Formula	Space group	Functional	Result
EuCrPoO6	P-31c	DFT-r2SCAN	unit cell volume 241.9 Å³; number of formula units Z 2; volume per atom 13.44 Å³
Zr4InSnN2	P-6m2	rVV10	unit cell volume (Z = 1) 142.7 Å³; volume per atom 17.84 Å³
Sr2MnGaO5	Fmmm	r2SCAN+U	unit cell volume 964.8 Å³; number of formula units Z 8
Ti3Ir2ZnGaAl2	Amm2	DFT-HSE06	cell volume V (18 atoms) 270.6 Å³; volume per atom 15.03 Å³
HgPb2SnS4	P2/m	SevenNet-0 (machine-learned potential)	volume of the unit cell (8 atoms) 200.9 Å³
ScBiSe2Te	R3m	optB88-vdW	cell volume V (hexagonal axes, Z = 6) 880.3 Å³
Sr8YNi	Cmcm	DFT-r2SCAN	volume of the conventional unit cell 1935 Å³; number of formula units Z 4
molybdenum diphosphide (MoP2)	Cmc21	DFT-r2SCAN	unit-cell volume 177.1 Å³; number of atoms in the cell 12
Pb7S2Br10	Pm	r2SCAN+rVV10	unit cell volume 558.8 Å³; number of formula units Z 1
Li3LaSb2	P-3m1	DFT-r2SCAN	unit-cell volume 139.3 Å³; number of atoms in the cell 6
Si3Ge5O16	P1	DFT-r2SCAN	unit cell volume 301.9 Å³; number of formula units Z 1; volume per atom 12.58 Å³
MnFe2Co	C2/m	MEAM (force field)	unit cell volume (Z = 4) 186.9 Å³; volume per atom 11.68 Å³
Hf6BSb2	P-62m	DFT-r2SCAN	cell volume 177.4 Å³; number of atoms in the cell 9
rocksalt hafnium monocarbide	-	DFT-PBE	unit cell volume (8 atoms) 101.0 Å³
TiSi3O8	Cmmm	PET-OMAD-S (machine-learned potential)	unit cell volume 203.2 Å³; number of formula units Z 2
NiCo3Si8	Cmmm	DFT-PBEsol	conventional cell volume 301.6 Å³; number of atoms in the cell 24